Computed values

Calculations on trigonal AgPdV2S4 in #149 with GGA-PBEsol yield a DOS within ~0.4 eV of EF of 0.467 states/eV per atom. Calculations on a neutral Ba vacancy in Ba2Ag4Bi3Sb in P-4m2 (30-atom cell) with r²SCAN+SOC yield a DOS within ~0.4 eV of EF of 0.359 states/eV per atom. With GGA-PBEsol, we obtain for a neutral Al-site vacancy in hexagonal AlNi2Nb in #194 (32-atom host supercell) a DOS within ~0.4 eV of EF of 0.649 states/eV per atom. Calculations on a neutral Ag-on-Au antisite (next to 1 Ag, 1 Pd and 6 Sn) in trigonal Sn8AgAu4Pd3 in #164 (48-atom host supercell) with r²SCAN+D3(BJ)+SOC yield a DOS within ~0.4 eV of EF of 0.354 states/eV per atom. Calculations on triclinic La6As3TeSe2 in #2 with LDA yield a DOS within ~0.4 eV of EF of 0.370 states/eV per atom. Calculations on rhombohedral Al3Cu4 in #146 with LDA yield a DOS within ~0.4 eV of EF of 0.271 states/eV per atom. Calculations on Mo replacing Ti (site 1 of 5) in tetragonal Ga11Ti5 in #99 (x_Mo = 20%) with MS-PBEl yield a DOS within ~0.4 eV of EF of 0.427 states/eV per atom, a spin polarization P close to the Fermi level of 7.72 %, a net magnetic moment of the simulation cell (spin only) of 0.834 μB and a largest single-site spin moment (m_max) of 0.793 μB. With BEEF-vdW, we obtain for Bi replacing vanadium (site 2 of 2) in monoclinic V2Mo2S3Se5 in #6 (substitution level 1/4) a DOS within ~0.4 eV of EF of 0.499 states/eV per atom, a spin polarization P close to the Fermi level of 3.71 % and a largest single-site spin moment (m_max) of 0.774 μB. With r²SCAN, we obtain for orthorhombic Ni3Cu3Pt2 in #69 a DOS within ~0.4 eV of EF of 0.969 states/eV per atom, a spin polarization P close to the Fermi level of -49.35 %, a highest Γ-point phonon frequency of the simulation cell of 266.5 1/cm, a largest single-site spin moment (m_max) of 0.743 μB and a mixing energy relative to PtNi3 and PtCu3 in the Pm-3m structure of 57.31 meV/atom. Calculations on tetragonal Sc4As2PSe in #123 with HSEsol yield a DOS within ~0.4 eV of EF of 0.183 states/eV per atom, a VRH shear modulus G of 69.75 GPa, a VRH Young's modulus of 170.4 GPa, a mixing energy relative to Sc4As3Se and Sc4P3Se in the Pm-3m structure of 5.990 meV/atom, an isotropic Poisson ratio (VRH) of 0.222 and a longitudinal sound speed in the polycrystalline material of 6.427 km/s. With HSE, we obtain for La3Zn8GaIn3 in P1 (far pair) a DOS within ~0.4 eV of EF of 0.334 states/eV per atom. With OFR2, we obtain for a neutral Zr-on-Si antisite (site 4 of 4) in Zr3NbSi4C8 in Pm (32-atom cell) (remark: doubtful: the average over energy may be far from the value at the Fermi level itself, and can even change the other way) a DOS within ~0.4 eV of EF of 0.221 states/eV per atom. Calculations on Mn substituting for Pt (5-fold site) in MoPt2Si3 in Pmc21 (25% Mn) with GGA-PBEsol yield a DOS within ~0.4 eV of EF of 0.344 states/eV per atom, a spin polarization P close to the Fermi level of -36.19 %, a net magnetic moment of the simulation cell (spin only) of 2.342 μB and a largest single-site spin moment (m_max) of 2.193 μB. Calculations on a neutral Te-site vacancy in trigonal Sn2S3Te in #156 (24-atom host supercell) with rev-vdW-DF2 yield a DOS within ~0.4 eV of EF of 0.334 states/eV per atom. Calculations on ZrVSn in P4/nmm with HSE12s yield a DOS within ~0.4 eV of EF of 0.454 states/eV per atom. With HSE12s, we obtain for AlB2-type zirconium diboride in #191 a DOS within ~0.4 eV of EF of 0.092 states/eV per atom. Calculations on monoclinic NiRuIrSi3 in #6 with HSE yield a DOS within ~0.4 eV of EF of 0.246 states/eV per atom. Calculations on trigonal Sn3Cr6NbGe3 in #156 with TM yield a DOS within ~0.4 eV of EF of 1.015 states/eV per atom. With LDA, we obtain for trigonal Sn2InCo9 in #164 a DOS within ~0.4 eV of EF of 1.513 states/eV per atom, a spin polarization P close to the Fermi level of -67.72 % and a largest single-site spin moment (m_max) of 1.506 μB. Calculations on monoclinic Ga2Cu4Au5 in #12 with r²SCAN yield a DOS within ~0.4 eV of EF of 0.274 states/eV per atom. With GGA-PBEsol, we obtain for a neutral Al-on-Sc antisite in orthorhombic AlGaZnSc in #47 (32-atom host supercell) a DOS within ~0.4 eV of EF of 0.354 states/eV per atom. Calculations on Pt replacing Pd in B2 CuPd in #221 (substitution level 1/16) with r²SCAN yield a DOS within ~0.4 eV of EF of 1.034 states/eV per atom. Calculations on Be replacing Si in B20 nickel monosilicide (substitution level 1/16) with r²SCAN yield a DOS within ~0.4 eV of EF of 0.285 states/eV per atom. With r²SCAN, we obtain for Sn replacing Bi in tetragonal BiInPt5 in #123 (substitution level 1/4) a DOS within ~0.4 eV of EF of 0.357 states/eV per atom. Calculations on monoclinic Zn2Sn4S3Se3 in #12 (at the lattice parameters of Pb4Zn2S3Se3) with SOGGA yield a DOS within ~0.4 eV of EF of 0.125 states/eV per atom. With LDA, we obtain for PdCuIn4 in P4/mmm (remark: doubtful) a DOS within ~0.4 eV of EF of 0.347 states/eV per atom. With GGA-PBEsol, we obtain for a neutral Sr-on-Zn antisite (4-fold site) in Sr2Zn3SnGe4 in P-4m2 (30-atom cell) a DOS within ~0.4 eV of EF of 0.299 states/eV per atom. Calculations on Li replacing Ga in cubic GaIrV6 in #200 (substitution level 1/4) with HSE yield a DOS within ~0.4 eV of EF of 0.626 states/eV per atom. Calculations on orthorhombic Zn6Pd3Ti2Zr in #44 with GGA-PBEsol yield a DOS within ~0.4 eV of EF of 0.466 states/eV per atom, a VRH shear modulus G of 36.28 GPa, a VRH Young's modulus of 100.4 GPa, a highest Γ-point phonon frequency of the simulation cell of 262.7 1/cm, a mixing energy relative to TiPdZn2 and ZrPdZn2 in the F-43m structure of 1.866 meV/atom and an isotropic Poisson ratio (VRH) of 0.383. Calculations on tetragonal VHfO4 in #113 (at the lattice parameters of HfNbO4) with LDA+U yield a DOS within ~0.4 eV of EF of 0.381 states/eV per atom, a spin polarization P close to the Fermi level of 100 % and a largest single-site spin moment (m_max) of 1.163 μB. Calculations on a neutral Ta-site vacancy (6-fold site) in hexagonal Ta4B3Sn in #194 (48-atom host supercell) with GGA-PBEsol yield a DOS within ~0.4 eV of EF of 0.295 states/eV per atom. With GAM, we obtain for monoclinic Ti2CdC in #8 a DOS within ~0.4 eV of EF of 0.673 states/eV per atom.